compound; space group; theory; density [g/cm^3]; energy above the convex hull of competing phases [meV per atom]; atomization energy per atom [eV/atom]
La₂O₂(CN₂); Cmce, #64; r²SCAN; 5.61; -65; 6.72